DFT-r2SCAN gives CaMn2N2 (P-4m2, #115) a unit-cell volume of 70.15 Å³ and a number of atoms in the cell of 5.
DFT-PBE predicts that TaNbAsP (Imm2, #44) has a unit cell volume (8 atoms) of 134.5 Å³.
MACE-MPA-0 (machine-learned potential) predicts that rock-salt InP (Fm-3m) has a volume of the unit cell (Z = 4) of 168.8 Å³ and a volume per atom of 21.10 Å³.
PET-OMAD-S (machine-learned potential) gives Sn5S4Se (I4/mmm) a cell volume V of 483.2 Å³, a number of atoms in the cell of 20 and a volume per atom of 24.16 Å³.
r2SCAN+rVV10 gives KInS2 (R-3m, #166) a unit cell volume (hexagonal axes, 12 atoms) of 283.3 Å³.
DFT (LDA) predicts that TlPb (P6_3/mmc, #194) has a cell volume V (4 atoms) of 112.6 Å³.
DFT-r2SCAN predicts that RbNaCuP (Pmmn, #59) has a unit cell volume (Z = 4) of 395.5 Å³ and a volume per atom of 24.72 Å³.
WC predicts that MoAg (R-3m, #166) has a volume of the unit cell (hexagonal axes, 6 atoms) of 96.00 Å³.